compound	space group	case	method	remark	result
Mg2HgTe3	Cc	interstitial H	r2SCAN+rVV10 with HSE06 band edges	-	(+/-) charge transition level above the VBM 1.17 eV; (+/-) charge transition level below the CBM 0.90 eV
1:2 ordered perovskite barium magnesium tantalate	-	N(O) defect, site multiplicity 3, Wyckoff letter e, coordinates 0.5 0 0	DD-RSH-CAM	further charges may be stable	(0/-) charge transition level above the VBM 2.79 eV; (0/-) charge transition level below the CBM 3.31 eV
orthorhombic ZnMg2Se2S	Cmc2_1	F(Se) defect	r2SCAN with HSE06 band edges	-	(+/0) charge transition level above the VBM 2.66 eV; (+/0) charge transition level below the CBM 0.88 eV
rhombohedral potassium hexahydroxoplumbate(IV) (K2Pb(OH)6)	R-3	V(K) defect	HSE	further charges may be stable	(0/-) charge transition level above the VBM 0.73 eV; (0/-) charge transition level below the CBM 3.06 eV
monoclinic P2S7	P2_1/c	V(P) defect, site multiplicity 4, Wyckoff letter e, coordinates 0.34 0.71 0.82	r2SCAN+rVV10 with HSE06 band edges	From another starting structure this defect rearranged the whole cell, so a lower form exists, its energies are upper limits, and its levels may be wrong	(+/0) charge transition level above the VBM 1.26 eV; (+/0) charge transition level below the CBM 1.71 eV; (0/-) charge transition level above the VBM 1.53 eV; (0/-) charge transition level below the CBM 1.43 eV
LaAsO4	I41/a	Cl on O's site	DD-RSH-CAM	-	(+/-) charge transition level above the VBM 5.51 eV; (+/-) charge transition level below the CBM 2.52 eV
CoSbS3	Pnma	Cl on S's site, site 4c at 0.18 0.25 0.49	r2SCAN with HSE06 band edges	-	(+/0) charge transition level above the VBM 1.04 eV; (+/0) charge transition level below the CBM 0.01 eV
monoclinic ZrKCsS3	C2/c	H(i) defect	r2SCAN+rVV10 with HSE06 band edges	further charges may be stable	(+/-) charge transition level above the VBM 1.94 eV; (+/-) charge transition level below the CBM 1.06 eV
cubic Mg6GeO8	Fm-3m	V(O) defect, site multiplicity 24, Wyckoff letter e, coordinates 0.23 0 0	DD-RSH-CAM	further charges may be stable	(2+/+) charge transition level above the VBM 4.41 eV; (2+/+) charge transition level below the CBM 3.86 eV; (+/0) charge transition level above the VBM 4.98 eV; (+/0) charge transition level below the CBM 3.30 eV
monoclinic BiBaBS4	C2/m	V(B) defect	HSE	further charges may be stable	(3+/+) charge transition level above the VBM 1.07 eV; (3+/+) charge transition level below the CBM 1.71 eV; (+/-) charge transition level above the VBM 1.71 eV; (+/-) charge transition level below the CBM 1.08 eV; (-/3-) charge transition level above the VBM 1.89 eV; (-/3-) charge transition level below the CBM 0.90 eV
orthorhombic Sc2KF7	Cmmm	Zn(Sc) defect	HSE	further charges may be stable	(0/-) charge transition level above the VBM 1.67 eV; (0/-) charge transition level below the CBM 6.67 eV
Li2HPO3·H2O	P21/c	F on O's site, site 4e at 0.26 0.14 0.25	r2SCAN+rVV10 with HSE06 band edges	-	(+/-) charge transition level above the VBM 3.81 eV; (+/-) charge transition level below the CBM 4.10 eV